First-principles data

According to r2SCAN+rVV10, Ba3Si2As4 in No. 15 has a total spin moment per formula unit of 0.00 μB.